Computed values

Q: What does r2SCAN give for FeCoC (P2/m) (1 + 1 superlattice)?
A: The DOS within ~0.4 eV of EF is 0.770 states/eV per atom, the near-EF spin polarization is -41.61 % and the maximum site-projected spin moment is 2.032 μ_B.

Task: estimate the rVV10 result for trigonal HfNbSn2S8 (P3m1).
Answer: DOS within ~0.4 eV of EF 0.226 states/eV per atom

Task: estimate the PBEsol result for Si substituting for Rh in CsCl-type RhIn (Pm-3m) (1 in 16).
Answer: DOS within ~0.4 eV of EF 0.483 states/eV per atom

Task: estimate the LAK result for monoclinic Zr3W3C5 (Cm) ((001)-plane biaxial strain: +2%, cell clamped out of plane).
Answer: DOS within ~0.4 eV of EF 0.372 states/eV per atom

Q: What does PBEsol give for La incorporated on the Y sublattice (LaY) in tetragonal Y2RuAgC (P4/mmm) (substituted fraction x = 1/12)?
A: The DOS within ~0.4 eV of EF is 0.461 states/eV per atom.

Task: estimate the HSE12 result for tetragonal WRu4Al3 (I4/mmm).
Answer: DOS within ~0.4 eV of EF 0.190 states/eV per atom

Q: What does PBEsol give for orthorhombic La2Pd3ZnGe4 (C222)?
A: The DOS within ~0.4 eV of EF is 0.418 states/eV per atom.

Q: What does HSE06 give for cubic GdAuCu4 (F-43m)?
A: The DOS within ~0.4 eV of EF is 0.358 states/eV per atom, the near-EF spin polarization is -12.89 % and the maximum site-projected spin moment is 7.108 μ_B.

Q: What does HSE06 give for monoclinic La6As2SbBiP2 (C2/m)?
A: The DOS within ~0.4 eV of EF is 0.082 states/eV per atom and the ΔE_mix vs. C2/m La6As2SbBi3 and C2/m La6As2SbP3 is 37.08 meV per atom.

Task: estimate the LDA result for Hf5TiSi4 (P4/m).
Answer: DOS within ~0.4 eV of EF 0.737 states/eV per atom

Task: estimate the HSE06 result for monoclinic MoRuNi2 (C2/m).
Answer: DOS within ~0.4 eV of EF 0.581 states/eV per atom

Q: What does HSEsol give for orthorhombic MoPd2Ir (Cmcm)?
A: The DOS within ~0.4 eV of EF is 0.524 states/eV per atom, the Hill-averaged shear modulus GH is 99.86 GPa, the VRH-averaged elastic modulus E is 268.7 GPa, the highest zone-center phonon frequency of the computed cell is 245.7 cm-1, the polycrystalline Poisson's ratio ν (Hill average) is 0.345 and the aggregate compressional wave velocity VP is 5.373 km/s.

Q: What does LDA give for a neutral Ta self-interstitial (Ta_i) in monoclinic TaZrS4 (P2/m) (24-atom supercell)?
A: The DOS within ~0.4 eV of EF is 0.496 states/eV per atom.

Task: estimate the r2SCAN result for cubic perovskite BaNbO3 (Pm-3m).
Answer: DOS within ~0.4 eV of EF 0.253 states/eV per atom

Q: What does WC give for hexagonal RuIr3 (P-6m2)?
A: The DOS within ~0.4 eV of EF is 1.014 states/eV per atom.

Q: What does rev-vdW-DF2 give for monoclinic Zr3HfSe2Te6 (P2/m) (biaxially strained by +1.2% in the (010) plane)?
A: The DOS within ~0.4 eV of EF is 0.300 states/eV per atom, the elastic strain energy is 1.643 meV per atom and the mean in-plane stress (negative in compression) is 0.700 GPa.

Task: estimate the rev-vdW-DF2 result for O substituting for N (site 2 of 3) in Zr3Nb2MoN6 (P-6m2) (4.17% O).
Answer: DOS within ~0.4 eV of EF 0.431 states/eV per atom

Task: estimate the BEEF-vdW result for rhombohedral Fe2O3 (R-3c).
Answer: DOS within ~0.4 eV of EF 0.756 states/eV per atom, near-EF spin polarization -82.85 % and maximum site-projected spin moment 0.948 μ_B
As measured, it has an ordered moment of 4.9 μB (α, for Fe).

Task: estimate the LDA result for trigonal AuNiBi2 (P-3m1).
Answer: DOS within ~0.4 eV of EF 0.500 states/eV per atom

Q: What does r2SCAN give for trigonal Hf3TiC2S2 (P-3m1) (P-3m1 ordered phase, 20% dissimilar pairs)?
A: The DOS within ~0.4 eV of EF is 0.232 states/eV per atom and the total-energy difference E − E(ordered P3m1) is -0.082 meV per atom.

Q: What does r2SCAN give for a neutral Co-site vacancy (VCo) (site 4 of 4) in rhombohedral Hf3Co8Cu (R3m) (36-atom supercell)?
A: The DOS within ~0.4 eV of EF is 0.830 states/eV per atom, the near-EF spin polarization is -44.85 %, the net μ_spin per cell is 28.56 μ_B and the maximum site-projected spin moment is 1.694 μ_B.

Q: What does BEEF-vdW give for a neutral C-site vacancy (VC) (next to 6 Nb) in trigonal HfNbCN (P3m1) (32-atom supercell)?
A: The DOS within ~0.4 eV of EF is 0.377 states/eV per atom.

Q: What does SOGGA give for MoSi2-type TaNi2?
A: The DOS within ~0.4 eV of EF is 0.489 states/eV per atom.

Q: What does SCAN give for trigonal Hf6CN (P312)?
A: The DOS within ~0.4 eV of EF is 0.626 states/eV per atom and the ΔE_mix vs. P6322 Hf3N and P6322 Hf3C is -2.457 meV per atom.